First-principles data

DFT (PBEsol) gives NiPtCuAl3 in Pmm2 a conventional cell volume of 95.06 Å³, a number of formula units Z of 1 and a volume per atom of 15.84 Å³. DFT (r2SCAN) gives Cs5TlSc2(BO3)4 in P-1 a conventional cell volume of 912.5 Å³ and a number of formula units Z of 2. DFT (r2SCAN) predicts that Ru2Ir2Co in R3m (remark: doubtful) has a conventional cell volume (hexagonal axes, Z = 3) of 201.1 Å³. r2SCAN+rVV10 predicts that NaLu2Os in Fm-3m has a conventional cell volume (Z = 4) of 326.2 Å³. SCAN+rVV10 predicts that SrAg3AlGa in P63/mmc has a conventional cell volume of 241.6 Å³ and a number of formula units Z of 2. DFT (r2SCAN) gives HfSn3O8 in Pmmm a conventional cell volume (12 atoms) of 146.7 Å³. PET-OMat-S (machine-learned potential) predicts that Fe3Co2Ni2 in R3m has a conventional cell volume (hexagonal axes) of 235.2 Å³ and a number of formula units Z of 3. MACE-MPA-0 (machine-learned potential) gives TaCoPtAl in Pmma a conventional cell volume of 115.4 Å³ and a number of atoms in the cell of 8. DFT (r2SCAN) predicts that A15 V3Pd in Pm-3n (remark: doubtful: the cells may be in different spin or electronic states, so their differences needn't come from the stated change) has a conventional cell volume of 109.3 Å³, a number of formula units Z of 2 and a volume per atom of 13.66 Å³. rSCAN predicts that NiGe2 (nickel digermanide) in Fm-3m has a conventional cell volume of 183.1 Å³ and a number of atoms in the cell of 12. DFT (r2SCAN) predicts that CaTiPt in P4/nmm has a conventional cell volume (Z = 2) of 136.0 Å³. DFT (r2SCAN) predicts that Cd3Hg2ZnTe6 in P3m1 has a conventional cell volume (Z = 1) of 408.9 Å³. WC predicts that TiC (titanium monocarbide) in P-6m2 has a conventional cell volume (2 atoms) of 21.13 Å³ and a volume per atom of 10.56 Å³. LAK gives HfPdZnSi2 in I-4m2 a conventional cell volume of 156.7 Å³, a number of atoms in the cell of 10 and a volume per atom of 15.67 Å³. DFT (r2SCAN) predicts that CaRuIrB2 in I-4m2 has a conventional cell volume (Z = 2) of 154.2 Å³ and a volume per atom of 15.42 Å³. DFT (r2SCAN) gives La2HfRh4Ge3 in P-4m2 a conventional cell volume of 191.9 Å³, a number of atoms in the cell of 10 and a volume per atom of 19.19 Å³.